First-principles data

When C2H8CuMoN2O4 [P21/c] is calculated with HSE06, the largest absolute integrated magnetization in any Cu atomic sphere is 0.73 Bohr magnetons. When a neutral vacant tin site (Va_Sn) in intermetallic Ti5In2Sn [I4/mmm] (40-atom cell) is calculated with LDA, the density of electronic states g(E) within roughly 0.4 eV on either side of the Fermi level is 1.144 states/eV per atom. We ran r²SCAN on the titanium vanadium carbide TiV2C2 [R-3m] and found that its minimum optical phonon frequency ω_min at the Γ point (imaginary modes negative) is 159.8 cm^-1. When interstitial O in BaCaO2 [Pnma] (in the growth that favours it most) is calculated with r2SCAN with HSE06 band edges (remark: further charges may be stable), the defect formation energy ΔH_D,q (q = 0, E_F = E_V) is 1.23 eV, the defect formation energy ΔH_D,q (q = -1, E_F = E_V) is 3.29 eV and the defect formation energy ΔH_D,q (q = -2, E_F = E_V) is 5.23 eV. When lead on the bismuth site (Pb_Bi) in rhombohedral bismuth triiodide (in equilibrium with the phases into which the crystal would decompose) is calculated with r2SCAN+rVV10 with HSE06 band edges, the formation energy (E_F = E_g/2) is 0.48 eV. We ran r²SCAN on intermetallic YV6Sn4 [R-3m] and found that its mean atoms-in-molecules (AIM) basin volume for Y is 15.6 Å^3, its mean atoms-in-molecules (AIM) basin volume for V is 13.4 Å^3 and its mean atoms-in-molecules (AIM) basin volume for Sn is 25.6 Å^3. We ran PBEsol on the tantalum tungsten nitride TaW2N3 [R32] (on the lattice of TaNb2N3) and found that its avg. NN distance r_NN is 2.214 Å and its avg. NN distance at the W site (6 neighbors) is 2.216 Å. When CsKPoO3 [P-3m1] is calculated with HSE06, the calculated minimum vertical gap between the valence and conduction bands is 4.59 eV, the calculated electronic band gap E_g with SOC included is 4.34 eV and the calculated smallest direct gap including spin–orbit coupling (SOC) is 4.45 eV.